First-principles data

r2SCAN predicts that SrPd2PtAs (P4/nmm) has a real part of the dielectric constant at a wavelength of 633 nm of -1.0 and an optical dielectric constant (imaginary part, 633 nm) of 17.